First-principles data

When Ba2ZrNb4O9 (No. 123) is calculated with DFT (r2SCAN), the unit-cell volume (Z = 1) is 218.7 Å³. When half-Heusler ZrNiSn (No. 216) is calculated with DFT-PBEsol, the unit-cell volume is 223.7 Å³, the number of atoms in the cell is 12 and the volume per atom is 18.64 Å³. When CoVF8 (P21) is calculated with r2SCAN+U, the unit-cell volume (20 atoms) is 272.4 Å³. We ran TM on CdBe3S3Se (No. 25) and found that its unit-cell volume is 137.5 Å³ and its number of formula units Z is 1. When TiMoSi2 (No. 25) is calculated with DFT-PBEsol, the unit-cell volume (Z = 1) is 57.12 Å³. We ran DFT-PBE on Sm3Fe2Ge7 (Cmmm) and found that its unit-cell volume is 461.0 Å³ and its number of formula units Z is 2. We ran DFT-PBEsol on Ga2AlB2P5 (Cm) and found that its unit-cell volume (Z = 2) is 326.7 Å³. When Y2ScBN4 (Pmmm) is calculated with PET-MAD-S 1.6 (machine-learned potential), the unit-cell volume is 99.02 Å³ and the number of formula units Z is 1. We ran optB88-vdW on GaAlSe3 (No. 74) and found that its unit-cell volume (20 atoms) is 453.1 Å³. We ran DFT-PBEsol on VSnS4 (I-4) and found that its unit-cell volume (12 atoms) is 297.4 Å³ and its volume per atom is 24.78 Å³. When LiMnP3O9 (P212121) is calculated with r2SCAN+U, the unit-cell volume (Z = 4) is 642.3 Å³. When MgLa2CoCu (No. 123) is calculated with mBEEF, the unit-cell volume (Z = 1) is 127.7 Å³. When MgGeAsP (No. 24) is calculated with DFT-PBEsol, the unit-cell volume is 371.3 Å³ and the number of formula units Z is 4. When Pb2SeTe (No. 26) is calculated with GFN1-xTB (tight binding), the unit-cell volume is 233.4 Å³ and the number of formula units Z is 2. We ran r2SCAN0 on DyNbO4 (C2/c) and found that its unit-cell volume (Z = 4) is 289.4 Å³. We ran vdW-DF-cx on PbRuS4 (No. 65) and found that its unit-cell volume (Z = 2) is 268.5 Å³. When Ho2NiMnO6 (P21/c) is calculated with r2SCAN+U, the unit-cell volume (Z = 2) is 214.0 Å³ and the volume per atom is 10.70 Å³. When Mn2Co2Zn (No. 166) is calculated with DFT (r2SCAN), the unit-cell volume (hexagonal axes, Z = 3) is 189.9 Å³ and the volume per atom is 12.66 Å³. We ran PET-OMat-S+D3(BJ) (machine-learned potential) on Y2In2SeS5 (No. 8) and found that its unit-cell volume is 509.6 Å³ and its number of formula units Z is 2. When CdZnO2 (I-42d) is calculated with r2SCAN+rVV10, the unit-cell volume is 218.9 Å³ and the number of formula units Z is 4. When TaTiSi2 (No. 65) is calculated with DFT-PBE, the unit-cell volume (8 atoms) is 122.8 Å³. When NbRhNi (No. 38) is calculated with r2SCAN+rVV10, the unit-cell volume is 166.8 Å³ and the number of formula units Z is 4. We ran DFT (r2SCAN) on PbBe3O4 (No. 190) and found that its unit-cell volume (Z = 2) is 165.6 Å³ and its volume per atom is 10.35 Å³. We ran DFT-PBEsol on MnRh5 (No. 65) and found that its unit-cell volume (Z = 2) is 158.8 Å³. We ran MACE-MPA-0 (machine-learned potential) on In3PAsSb (No. 156) and found that its unit-cell volume (Z = 2) is 367.7 Å³. When LiV2F7 (No. 15) is calculated with PBE+U, the unit-cell volume is 484.0 Å³, the number of atoms in the cell is 40 and the volume per atom is 12.10 Å³. We ran DFT (r2SCAN) on YPd2Al2 (No. 129) and found that its unit-cell volume is 183.8 Å³ and its number of atoms in the cell is 10. We ran DFT (r2SCAN) on Nb3B2S2 (P-6m2) and found that its unit-cell volume (7 atoms) is 90.44 Å³. When CaYPS (R3m) is calculated with DFT (r2SCAN), the unit-cell volume (hexagonal axes) is 280.5 Å³, the number of atoms in the cell is 12 and the volume per atom is 23.37 Å³. We ran hybrid DFT (HSE06) on RbLi2Sb (R-3m) and found that its unit-cell volume (hexagonal axes, 12 atoms) is 359.8 Å³. We ran hybrid DFT (HSE06) on CsRbAg6Te4 (C2/m) and found that its unit-cell volume is 956.2 Å³, its number of formula units Z is 2 and its volume per atom is 39.84 Å³. When Cd6Se5Te (No. 146) is calculated with PET-OMAD-S (machine-learned potential), the unit-cell volume (hexagonal axes) is 1047 Å³ and the number of formula units Z is 3.